r2SCAN meta-GGA run on Sr₂PtAu₃In₄ (space group P4̄m2) finished: absorption cross section per particle volume (C_abs/V) for a small sphere immersed in water, 400 to 700 nm = 28 μm²/μm³, absorption cross section per particle volume (C_abs/V) for a small sphere immersed in water, 700 to 1350 nm = 4.2 μm²/μm³
r²SCAN+rVV10 run on ordered VTe₁.₅Se₀.₅ (space group Pm) finished: K0 = 38 GPa